First-principles data

## C8H6O2N2S4 [P-1, No. 2]
r²SCAN+rVV10 results
nearest neighbours (C–H): 1.09 Å
nearest neighbours (C–O): 1.22 Å
nearest neighbours (C–C): 1.35 Å
nearest neighbours (C–N): 1.36 Å
nearest neighbours (C–S): 1.64 Å

## CuTa2F12 [P-1, No. 2]
r²SCAN+rVV10 results
nearest neighbours (Ta–F): 1.84 Å
nearest neighbours (Cu–F): 1.91 Å

## BiFeO [P2/c, No. 13]
r²SCAN+rVV10 results
nearest neighbours (Fe–O): 1.94 Å
nearest neighbours (Bi–Fe): 2.93 Å

## ZrPt5Zn4 [P4/mmm]
DFT (r2SCAN) results
nearest neighbours (Pt–Zn): 2.63 Å
nearest neighbours (Zr–Pt): 2.89 Å

## Ca6Ag2Zn [Fmmm, No. 69]
DFT (r2SCAN) results
nearest neighbours (Ca–Ag): 3.16 Å
nearest neighbours (Ca–Zn): 3.17 Å

## PbHg3F8 [Pm-3m]
DFT (r2SCAN) results
nearest neighbours (Hg–F): 2.42 Å
nearest neighbours (Pb–F): 2.49 Å

## Li2CrV(PO4)2(OH)2 [P-1, No. 2]
r²SCAN+U results
nearest neighbours (H–O): 0.98 Å
nearest neighbours (P–O): 1.53 Å
nearest neighbours (Cr–O): 1.98 Å
nearest neighbours (Li–O): 1.98 Å
nearest neighbours (V–O): 1.99 Å

## Rb4SiS4 [P42/nmc]
r²SCAN+rVV10 results
nearest neighbours (Si–S): 2.14 Å
nearest neighbours (Rb–S): 3.31 Å

## Y3Cu2In [P4/mmm, No. 123]
DFT (r2SCAN) results
nearest neighbours (Y–Cu): 3.00 Å
nearest neighbours (Y–In): 3.27 Å

## BaEu2I6 [P-31m]
r²SCAN+rVV10 results
nearest neighbours (Eu–I): 3.23 Å
nearest neighbours (Ba–I): 3.43 Å

## Ra2AcUO6 [Fm-3m, No. 225]
r²SCAN+U results
nearest neighbours (U–O): 2.15 Å
nearest neighbours (Ac–O): 2.44 Å
nearest neighbours (Ra–O): 3.25 Å

## Sr2Cu(SeO3)3 [P-1, No. 2]
DFT (r2SCAN) results
nearest neighbours (Se–O): 1.68 Å
nearest neighbours (Cu–O): 1.96 Å
nearest neighbours (Sr–O): 2.53 Å